hexagonal close-packed Ti, ε_[1-100] = -0.8%, uniaxial
functional: GFN1-xTB (tight binding)
energy relative to the unstrained structure: 0.389 meV/atom
stress along the uniaxial loading direction (positive for tension): -1.375 GPa

FePO4·2H2O (space group P21/c)
functional: r2SCAN+U
Pugh's ratio B/G: 1.85
longitudinal elastic wave velocity (vl): 6.49 km/s
shear-wave speed cs: 3.64 km/s
Debye velocity: 4.05 km/s
Debye temperature (ΘD): 570 K
minimum lattice thermal conductivity: 1.7 W/mK

Ru3GaGe2 (space group P-3m1)
functional: r²SCAN
ρ_calc: 10.61 g/cc
formation energy ΔEcp relative to the most competing phases: 4 meV/atom
crystal binding energy relative to isolated atoms: 5.20 eV atom⁻¹
density of states at the Fermi level: 0.26 per eV per atom

InCrTe2 (space group R3m)
functional: r2SCAN+rVV10
largest sphere-integrated spin magnetic moment: 3.36 Bohr magnetons

Ca6AgIn2 (space group P4_2/mnm)
functional: r²SCAN
distance between the nearest calcium and silver atoms: 3.11 Å
distance between the nearest calcium and indium atoms: 3.30 Å

Ba4PtAg (space group P4/mmm)
functional: r²SCAN
interband imaginary permittivity ε″ at 3 eV: 4.2
interband imaginary permittivity ε″ at 5 eV: 3.1

Mg2MnTaO6 (space group P1)
functional: r2SCAN+U
conduction-band density-of-states effective mass: 1.3 mₑ
conduction band effective density of states Nc at 300 K: 3.8e+19 cm⁻³
energy of the next same-spin conduction band above the lowest conduction band: 2.75 eV
energy of the opposite-spin conduction band minimum above the CBM: 1.88 eV
effective mass of holes: 2.0 mₑ
valence band DOS mass: 1.5 mₑ

BiNbO4 (space group P-1), interstitial Bi
functional: HSE
(3+/+) charge transition level above the VBM: 2.86 eV
(3+/+) charge transition level below the CBM: 0.98 eV

SrO2 (space group Cmce), temperature: 600, bands: hse06, carriers: electrons, doping: 21
functional: r2SCAN's bands fitted to HSE06's (with spin-orbit coupling)
SOC-included HSE06 gap of the input bands: 5.36 eV

AsP (space group R3m)
functional: the RPA on formation and cohesion (on r2SCAN's orbitals)
formation energy in the random phase approximation: 0.08 eV atom⁻¹

Ga3AlP4 (space group P-43m), Si(Al)
functional: HSE
remark: further charges may be stable
(+/0) charge transition level above the VBM: 2.25 eV
(+/0) charge transition level below the CBM: 0.04 eV

In2Ti3Se6 (space group P-1)
functional: r²SCAN
atomic volume: 24.3 Å^3/atom

GdCu(SeO3)2Cl (space group P-1)
functional: r2SCAN+U
magnetic moment per atom: 0.00 Bohr magnetons per atom

a-Hf19.5La12.8Si3.2O64.5
functional: r²SCAN
remark: a learned potential made the glass
static dielectric constant ε0: 19.720

SrMg5Bi4 (space group P-3m1)
functional: r2SCAN+rVV10
shear modulus μ: 19.9 GPa
Young modulus: 51.3 GPa
negative ratio of transverse to axial strain: 0.29
ρ_calc: 5.86 g/cc
bulk modulus B: 40.1 GPa
universal anisotropy factor AU: 0.26

SnMoS4 (space group P2/m)
functional: rVV10
atomic volume: 21.5 Å^3/atom

Fe2VSe3 (space group P2_1/m)
functional: r2SCAN+rVV10
electron effective mass along [010]: 4.1 mₑ
effective mass of electrons along the crystallographic c axis: 9.5 mₑ

Ca3Al3SbSi2O14 (space group P321)
functional: r²SCAN
remark: signs depend on the cell's orientation
Pockels tensor component r11: 1.25 pm/V
Pockels tensor component r41: 0.32 pm/V

HfTi2Se (space group Cmcm)
functional: r²SCAN
N(EF): 0.57 per eV per atom

L21 Ru2VGe
functional: r²SCAN
incompressibility: 258 GPa

LaRh2Sn2 (space group P4/nmm)
functional: r²SCAN
ΔSC: 0.15 meV
relative spread of the superconducting gap: 51 %
London magnetic penetration depth: 62 nm
coherence length in the superconducting state: 400 nm
Sommerfeld constant γ including the electron-phonon factor (1 + λ): 12 mJ/(K² mol of formula units)
density of states at the Fermi level for both spins: 0.64 per eV per atom

La2Sc2Ge2O (space group I4/mmm)
functional: r²SCAN
main component Vzz of the EFG tensor at O: 1.45 ×10²¹ V/m²
O-site field-gradient asymmetry parameter: 0.00
abs(CQ) for O: 0.896 MHz
highest pure quadrupole resonance frequency of oxygen: 0.269 MHz

MgNbMn4 (space group F-43m)
functional: r²SCAN
Bader partial charge averaged over Mg sites: 1.56 e
Bader partial charge averaged over Nb sites: 0.43 e
Bader partial charge averaged over Mn sites: -0.50 e

Cu2Co(AsO4)2 (space group P-1)
functional: r2SCAN+U
C24: 8.3 GPa
C25: 11.6 GPa
C26: -28.6 GPa
C34: 31.5 GPa
C35: 33.4 GPa
C36: -11.2 GPa

hexagonal La2O3, Zr(La)-Si(La) complex
functional: r²SCAN
remark: the host may rearrange around Si_La–Zr_La(-2)
E_bind for Si(La)⁻ + Zr(La)⁻ -> (Si(La)–Zr(La))²⁻ (energy released on pairing): 0.71 eV

La(CN2)Cl (space group P2_1/m), La(i)
functional: HSE
(3+/2+) charge transition level above the VBM: 2.99 eV
(3+/2+) charge transition level below the CBM: 1.67 eV

ZrTiSe2Te2 (space group P-3m1)
functional: rev-vdW-DF2
density of states within about 0.4 eV of the Fermi energy: 0.443 states/eV per atom

ZrAuAl2 (space group Cmcm), (100) surface, 10.2 Å film
functional: HSE
density of states within about 0.2 eV of the Fermi energy: 0.448 states/eV per atom

Mn2TaSe4 (space group P-1)
functional: r²SCAN
main component Vzz of the EFG tensor at Ta: 7.23 ×10²¹ V/m²
Ta-site field-gradient asymmetry parameter: 0.13
abs(CQ) for Ta: 554 MHz
highest pure quadrupole resonance frequency of tantalum: 118 MHz

Mg3ZnO4 (space group Cmmm)
functional: r²SCAN
C44: 140 GPa
C55: 84.1 GPa
C66: 139 GPa

Sc2RuZn4 (space group P4/nmm)
functional: r²SCAN
ħω_p: 1.81 eV
square root of the mean-square Fermi velocity: 4.09 ×10⁵ m/s
figure of merit ρ0λ: 64.3 ×10⁻¹⁶ Ω m²
ωp,min: 1.68 eV
Drude plasma energy (maximum over directions): 1.87 eV
best-axis ρλ: 63.2 ×10⁻¹⁶ Ω m²

scheelite-type NaReO4
functional: r²SCAN
phonon contribution to the Helmholtz free energy (T = 50 K): 68 meV/atom
phonon contribution to the Helmholtz free energy (T = 100 K): 65 meV/atom
phonon contribution to the Helmholtz free energy (T = 200 K): 51 meV/atom
phonon contribution to the Helmholtz free energy (T = 298 K): 29 meV/atom
phonon contribution to the Helmholtz free energy (T = 600 K): -74 meV/atom
phonon contribution to the Helmholtz free energy (T = 1000 K): -264 meV/atom